tetragonal MnNiCu2 in No. 119
functional: PBEsol
net moment per formula unit: 3.96 μB

trigonal SrRh2O6 in No. 162
functional: PBEsol+SOC
remark: other calculations of this phase find no net moment
net magnetic moment: 1.97 μB per formula unit